DFT results

formula; space group; case; experimental value; method; remark; result
K3Lu(PO4)2; P-3; -; -; DFT-r2SCAN; -; "energy above hull 0.0 meV/atom; cohesive energy 5.40 eV/atom; density 3.90 g/cm³"
Cs₂RbP; #225; -; -; DFT-PBEsol; doubtful; "mean electronic relative permittivity 7.563; long-wavelength refractive index (mean over directions) 2.750"
Zn2PtO4; Imma; -; -; r²SCAN shifted to the HSE06 gap; -; "refractive index at 589 nm (along a) 2.23; refractive index at 589 nm (along b) 2.37; refractive index at 589 nm (along c) 2.31"
Ga₅Rh₆Zr; #65; -; -; DFT-r2SCAN; -; states at the Fermi level 0.27 per eV per atom
Ga₂Ba₃N₄; #52; -; density 6.148 g/cm³ (orthorhombic, calculated from X-ray cell); DFT-HSE06; -; "calculated least direct gap 2.77 eV; calculated band gap with spin-orbit coupling 2.65 eV; density 6.19 g/cm³; energy above competing phases -21 meV/atom"
Al₅Cu; #123; -; -; r²SCAN, from the Fermi surface; -; mean plasma frequency 9.73 eV
Cs3Ga3Sb2AsH3; R3; -; -; optB88-vdW; -; bulk modulus 27 GPa
InPd₅Sc₆; #71; -; -; DFT-r2SCAN; -; "interband ε2 (3 eV) 6.4; interband ε2 (5 eV) 12"
In₂Rh₂Ba; #139; -; -; DFT-r2SCAN; -; "interband ε2 (3 eV) 7.0; interband ε2 (5 eV) 3.6"
(107)-oriented Ni₃Fe₂ surface; #139; -; -; DFT-r2SCAN; -; work function 4.8 eV
CoRhMnSi; #216; -3% (001) biaxial strain, out-of-plane dimension fixed; -; DFT (LDA); -; net moment 1.2 μB/atom
HfP₂O₆F₂; #164; electrons in the conduction band; -; r²SCAN + SOC; -; "highest power factor over relaxation time (300 K) 8.3 ×10¹⁰ W/(m K² s); highest power factor over relaxation time (600 K) 17 ×10¹⁰ W/(m K² s); highest power factor over relaxation time (900 K) 24 ×10¹⁰ W/(m K² s)"
alpha-Si₃N₄; #159; Pᵢ center; -; DD-RSH-CAM; further charges may be stable; "transition level above valence band (+3/+2) 1.43 eV; transition level below conduction band (+3/+2) 5.87 eV; transition level above valence band (+2/+1) 2.57 eV; transition level below conduction band (+2/+1) 4.73 eV; transition level above valence band (+1/0) 3.15 eV; transition level below conduction band (+1/0) 4.14 eV"
FeK₂P₂O₆; #12; -; -; r²SCAN+U; -; "energy above hull 29 meV/atom; density 3.30 g/cm³"
Ta2PdS5; C2/m; -; -; DFT-r2SCAN; -; "nearest neighbours (Pd–S) 2.34 Å; nearest neighbours (Ta–S) 2.46 Å"
FeHf₂N; #166; -; -; DFT-PBEsol; -; net moment 0.2 μB/atom